{"formula": "LaYHf2O7", "sg": "Imma", "case": "+0.5% biaxial strain in the (100) plane", "xc": "GGA-PBEsol", "longest distance from O to its first shell of neighbours [Å]": 2.357, "strain normal to the (100) plane [%]": -0.385}
{"formula": "NbOTe", "sg": "Pmn2_1", "xc": "GGA-PBEsol", "longest distance from O to its first shell of neighbours [Å]": 2.050}